tetragonal RhNbO4 (I41md), at 600 K by r2SCAN meta-GGA -> median phonon MFP for thermal transport 20 nm, median velocity of the phonons responsible for heat conduction 3.6 km/s, median phonon lifetime (heat-carrying modes) 4.2 ps
wurtzite BAs, at 300 K by r2SCAN meta-GGA -> median phonon MFP for thermal transport 1000 nm, median velocity of the phonons responsible for heat conduction 3.3 km/s, median phonon lifetime (heat-carrying modes) 240 ps